Simulation summary

We ran r²SCAN+rVV10 on Ag2ZnGeSeS3 (Cm) and found that its unit cell volume (16 atoms) is 349.6 Å³.

We ran r²SCAN+rVV10 on orthorhombic C2Cl6 and found that its volume of the unit cell is 694.1 Å³, its number of atoms in the cell is 32 and its volume per atom is 21.69 Å³.

When CsAuCuTe2 (Cmme) is calculated with MACE-MPA-0 (machine-learned potential), the volume of the conventional unit cell is 704.1 Å³, the number of formula units Z is 4 and the volume per atom is 35.20 Å³.

We ran HSE on nickel boride (NiB4) (R-3m) and found that its cell volume (hexagonal axes, Z = 3) is 107.8 Å³ and its volume per atom is 7.189 Å³.